Computed values

r²SCAN predicts that BeOsW [Ima2, orthorhombic] has a cell volume V (12 atoms) of 147.5 Å³.

GGA-PBEsol gives GaIn₄P₂Sb₃ [R3m, rhombohedral] a cell volume V (hexagonal axes) of 886.4 Å³ and a number of formula units Z of 3.

r²SCAN predicts that Rh₂GeAs [Pmn2₁, orthorhombic] has a cell volume of 122.6 Å³ and a number of formula units Z of 2.

HSE06+D3 predicts that CuBaSeF [P4/nmm, tetragonal] has a unit cell volume (8 atoms) of 156.2 Å³.